Simulation summary

Calculations on Pd6Cu5S in Immm with DFT-r2SCAN yield an interband ε_2 at 3 eV of 11 and an interband ε_2 at 5 eV of 6.1.

With r²SCAN+U, we obtain for Sr3NiFe2O9 in P-3m1 an interband ε_2 at 0.5 eV of 34, an interband ε_2 at 0.75 eV of 13, an interband ε_2 at 1 eV of 8.2, an interband ε_2 at 1.25 eV of 8.0, an interband ε_2 at 1.5 eV of 6.3 and an interband ε_2 at 2 eV of 4.1.

With DFT-r2SCAN, we obtain for GaPtZrMg in F-43m an interband ε_2 at 3 eV of 15 and an interband ε_2 at 5 eV of 14.

With DFT-r2SCAN, we obtain for ordered Hf0.25Ti0.75P in P3m1 an interband ε_2 at 0.5 eV of 45, an interband ε_2 at 0.75 eV of 43, an interband ε_2 at 1 eV of 36, an interband ε_2 at 1.25 eV of 30, an interband ε_2 at 1.5 eV of 31 and an interband ε_2 at 2 eV of 17.

With DFT-r2SCAN, we obtain for AlZnCo2 in P4/mmm an interband ε_2 at 0.5 eV of 49, an interband ε_2 at 0.75 eV of 58, an interband ε_2 at 1 eV of 31, an interband ε_2 at 1.25 eV of 26, an interband ε_2 at 1.5 eV of 25 and an interband ε_2 at 2 eV of 21.

Calculations on Pd2P in Pnma with DFT-r2SCAN yield an interband ε_2 at 3 eV of 10 and an interband ε_2 at 5 eV of 7.0.

With r²SCAN+rVV10, we obtain for La6GeSb2Se3 in C2/m an interband ε_2 at 0.5 eV of 3.8, an interband ε_2 at 0.75 eV of 1.5, an interband ε_2 at 1 eV of 1.5, an interband ε_2 at 1.25 eV of 3.7, an interband ε_2 at 1.5 eV of 5.5 and an interband ε_2 at 2 eV of 6.0.

Calculations on IrRh2LaB in P4/mmm with DFT-r2SCAN yield an interband ε_2 at 3 eV of 15 and an interband ε_2 at 5 eV of 12.

Calculations on Nb4C2SbS in P-6m2 with DFT-r2SCAN yield an interband ε_2 at 0.5 eV of 75, an interband ε_2 at 0.75 eV of 53, an interband ε_2 at 1 eV of 49, an interband ε_2 at 1.25 eV of 37, an interband ε_2 at 1.5 eV of 35 and an interband ε_2 at 2 eV of 19.

Calculations on PtTi3O in Cmcm with DFT-r2SCAN yield an interband ε_2 at 0.5 eV of 76, an interband ε_2 at 0.75 eV of 57, an interband ε_2 at 1 eV of 38, an interband ε_2 at 1.25 eV of 34, an interband ε_2 at 1.5 eV of 32 and an interband ε_2 at 2 eV of 24.

Calculations on Pd2SrAs in Pnma with DFT-r2SCAN yield an interband ε_2 at 0.5 eV of 27, an interband ε_2 at 0.75 eV of 24, an interband ε_2 at 1 eV of 16, an interband ε_2 at 1.25 eV of 12, an interband ε_2 at 1.5 eV of 12 and an interband ε_2 at 2 eV of 14.

Calculations on Heusler SnFeCo2 with DFT-r2SCAN yield an interband ε_2 at 3 eV of 13 and an interband ε_2 at 5 eV of 7.0.

Calculations on AlZnCa in R-3m with DFT-r2SCAN yield an interband ε_2 at 0.5 eV of 89, an interband ε_2 at 0.75 eV of 82, an interband ε_2 at 1 eV of 56, an interband ε_2 at 1.25 eV of 36, an interband ε_2 at 1.5 eV of 26 and an interband ε_2 at 2 eV of 15.

With DFT-r2SCAN, we obtain for Co2VTi in P4/mmm an interband ε_2 at 3 eV of 33 and an interband ε_2 at 5 eV of 9.9.

With DFT-r2SCAN, we obtain for GaMnTi in P6_3/mmc an interband ε_2 at 3 eV of 14 and an interband ε_2 at 5 eV of 8.1.

Calculations on Zn3Ir2RhY3 in P-62m with DFT-r2SCAN yield an interband ε_2 at 3 eV of 14 and an interband ε_2 at 5 eV of 6.7.